Simulation summary

Within r2SCAN+DMFT at 600 K with a fixed double counting, V₇Fe₁₇Ga₄Al₄ (space group I4/mmm, No. 139) (double counting: fixed, bands: r2scan, kelvin: 600) is found to have a relative resistivity variation (assumed scattering rate 1/τ → 0.1/τ) of 26 % and an electronic contribution to the thermal conductivity of the paramagnetic phase at 600 K (DMFT) of 1.6 W/mK. Within r2SCAN+DMFT at 600 K with a fixed double counting, Fe₃Co₂NiSi₂ (space group P4₂/mcm, No. 132) is found to have a relative resistivity variation (assumed scattering rate 1/τ → 0.1/τ) of 4 %, a thermoelectric power factor S²σ of the paramagnetic phase at 600 K from DMFT of 4.0 μW/(cm K²) and an electronic contribution to the thermal conductivity of the paramagnetic phase at 600 K (DMFT) of 9.8 W/mK.